Computed values

Compound & Symmetry & Method & Result \\
\hline
tetragonal Ge$_{2}$Si & No. 141 & LAK & unit cell volume 273.6 Å³; number of formula units Z 4 \\
NpPd2Ge2 & I4/mmm & r2SCAN & unit cell volume (10 atoms) 187.3 Å³ \\
tetragonal TiTaO$_{4}$ & No. 109 & PBEsol & unit cell volume 266.7 Å³; number of atoms in the cell 24 \\
orthorhombic HfV$_{3}$CN$_{3}$ & No. 38 & r2SCAN & unit cell volume (Z = 2) 153.1 Å³ \\